Simulation summary

With DFT-r2SCAN, we obtain for a SrTi2O5(20-1) slab (space group C2, no. 5) (terminated by half a plane of Sr over O) an average surface energy of 1.01 J m⁻² and an average isotropic surface stress (positive = tensile) of 1.8 N/m.